Simulation summary

Formula; Space group; System; Method; Average volume per atom [Å³/atom]
Pd2ZrP2; I4/mmm, #139; -; r2SCAN; 15
AgB2O4; I-42d, #122; -; r2SCAN; 10
BiCdBa2As; Cmc21, #36; -; HSE06; 36
Al4InPSb4; I-4, #82; pressurized to 1 GPa; HSE06; 28